Computed values

Ni2GeSi (Pmn21) was studied in r²SCAN, where its real part of the dielectric constant at a wavelength of 633 nm equals 5.0 and its ε″(633 nm) equals 23. Within r²SCAN, orthorhombic HfTi2Ru (#71) is found to have a real part of the dielectric constant at a wavelength of 633 nm of 4.1 and an ε″(633 nm) of 28. monoclinic Ca8Ir2Ga (#12) was studied in r²SCAN, where its real part of the dielectric constant at a wavelength of 633 nm equals -4.7 and its ε″(633 nm) equals 13. Within r²SCAN, monoclinic Ir2Sn3 (#15) is found to have a real part of the dielectric constant at a wavelength of 633 nm of 9.4 and an ε″(633 nm) of 16. cubic MgPdAuIn (#216) was studied in r²SCAN, where its real part of the dielectric constant at a wavelength of 633 nm equals -5.8 and its ε″(633 nm) equals 4.3. tetragonal In (#142) was studied in r²SCAN, where its real part of the dielectric constant at a wavelength of 633 nm equals -36 and its ε″(633 nm) equals 16. rhombohedral Sn4Bi2P (#166) was studied in r2SCAN+rVV10, where its real part of the dielectric constant at a wavelength of 633 nm equals -39 and its ε″(633 nm) equals 28. Within r²SCAN, hexagonal HfCu2Zn3 (#191) is found to have a real part of the dielectric constant at a wavelength of 633 nm of -6.7 and an ε″(633 nm) of 16. Within r²SCAN, trigonal Y2Au6In (#164) is found to have a real part of the dielectric constant at a wavelength of 633 nm of -12 and an ε″(633 nm) of 17. Ca5MgAg6 (Immm) was studied in r²SCAN, where its real part of the dielectric constant at a wavelength of 633 nm equals -12 and its ε″(633 nm) equals 6.9. Na8AuHg2 (C2/m) was studied in r²SCAN, where its real part of the dielectric constant at a wavelength of 633 nm equals -14 and its ε″(633 nm) equals 8.0. Within r²SCAN, orthorhombic YRuCu (#63) is found to have a real part of the dielectric constant at a wavelength of 633 nm of -4.4 and an ε″(633 nm) of 20.